Simulation summary

PBEsol+DMFT gives PdNi2In (space group P4/mmm) an electronic specific-heat coefficient γ of 28.636 mJ/(mol K²).
PBEsol+DMFT predicts that Pt2S6SeTeV2 (space group P1) has an electronic specific-heat coefficient γ of 70.72 mJ/(mol K²).
PBEsol+DMFT gives Pd6SbTa (space group P4/mmm) an electronic specific-heat coefficient γ of 12.232 mJ/(mol K²).
PBEsol+DMFT gives Fe2AlB2 (space group Cmmm) an electronic specific-heat coefficient γ of 26.745 mJ/(mol K²).
PBEsol+DMFT gives a (10-10) slab of GaNi4SbZr2 (space group P-3m1) (3.6 Å film) an electronic specific-heat coefficient γ of 20.384 mJ/(mol K²).
PBEsol+DMFT predicts that CrMo2CN2 (space group P-6m2) has an electronic specific-heat coefficient γ of 14.166 mJ/(mol K²).
PBEsol+DMFT gives Y2Ru3Cu (space group R-3m) an electronic specific-heat coefficient γ of 17.322 mJ/(mol K²).
PBEsol+DMFT predicts that Al3MoW2 (space group P2/m) has an electronic specific-heat coefficient γ of 8.106 mJ/(mol K²).
PBEsol+DMFT gives SiTi2 (space group I4/mcm) an electronic specific-heat coefficient γ of 4.098 mJ/(mol K²).
PBEsol+DMFT gives a (100) slab of AsTiV (space group P4/nmm) (10.6 Å film) an electronic specific-heat coefficient γ of 6.984 mJ/(mol K²).
PBEsol+DMFT predicts that Co4NiRh3 (space group Pm) has an electronic specific-heat coefficient γ of 83.12 mJ/(mol K²).
PBEsol+DMFT gives a (11-20) slab of CoNi3 (space group R-3m) (3.7 Å film) an electronic specific-heat coefficient γ of 204.12 mJ/(mol K²).
PBEsol+DMFT predicts that Ni3Sb2 (space group Ibam) has an electronic specific-heat coefficient γ of 6.785 mJ/(mol K²).
PBEsol+DMFT predicts that a (0001)-oriented film of CoIr4 (about 11 Å thick ({111} on the underlying cubic axes), with Ru for the outermost Ir) has an electronic specific-heat coefficient γ of 26.430 mJ/(mol K²).
PBEsol+DMFT gives Co3Mo2 (space group R-3m) (on the lattice of Fe2Co3) an electronic specific-heat coefficient γ of 34.410 mJ/(mol K²).
PBEsol+DMFT predicts that AlCoCuTa (space group Pmm2) has an electronic specific-heat coefficient γ of 8.104 mJ/(mol K²).
PBEsol+DMFT gives AsLa2Ni2P (space group P-6m2) an electronic specific-heat coefficient γ of 6.918 mJ/(mol K²).
PBEsol+DMFT gives Al3Co4Ti (space group I4/mmm) (at 9 GPa) an electronic specific-heat coefficient γ of 23.832 mJ/(mol K²).
PBEsol+DMFT predicts that RuY (space group P6_3/mmc) has an electronic specific-heat coefficient γ of 2.136 mJ/(mol K²).
PBEsol+DMFT predicts that Au2InPd (space group I-4m2) has an electronic specific-heat coefficient γ of 3.432 mJ/(mol K²).
PBEsol+DMFT predicts that ordered Ta0.5Nb0.5C (space group I4_1/amd) has an electronic specific-heat coefficient γ of 1.706 mJ/(mol K²).
PBEsol+DMFT predicts that O3PbRh (space group P6_3/mmc) has an electronic specific-heat coefficient γ of 11.120 mJ/(mol K²).
PBEsol+DMFT gives the (001) surface of CaNi4Si6 (space group I-42m) (8.4 Å film) an electronic specific-heat coefficient γ of 8.73 mJ/(mol K²).
PBEsol+DMFT gives Co3Rh2 (space group I4/mmm) (at 6 GPa) an electronic specific-heat coefficient γ of 56.45 mJ/(mol K²).
PBEsol+DMFT gives La2NiPdZn (space group Imm2) an electronic specific-heat coefficient γ of 8.820 mJ/(mol K²).
PBEsol+DMFT predicts that vanadium ditelluride (VTe2) (space group P6_3mc) (at 0.5 GPa) has an electronic specific-heat coefficient γ of 15.246 mJ/(mol K²).
PBEsol+DMFT predicts that Cu2O5Sr2 (space group Pbam) (+1.2% uniaxial strain along [100]) has an electronic specific-heat coefficient γ of 3.033 mJ/(mol K²).
PBEsol+DMFT gives VWCN (space group Pmn21) an electronic specific-heat coefficient γ of 1.224 mJ/(mol K²).
PBEsol+DMFT predicts that Y8Ni4AlGa3 (space group I4/mmm) has an electronic specific-heat coefficient γ of 27.55 mJ/(mol K²).
PBEsol+DMFT gives CoNiTa4 (space group I422) (+1.5% uniaxial strain along [001]) an electronic specific-heat coefficient γ of 14.958 mJ/(mol K²).
PBEsol+DMFT gives WCo (space group Pmma) an electronic specific-heat coefficient γ of 4.626 mJ/(mol K²).
PBEsol+DMFT gives W6Mo3Cr3C7N5 (space group P1) an electronic specific-heat coefficient γ of 21.26 mJ/(mol K²).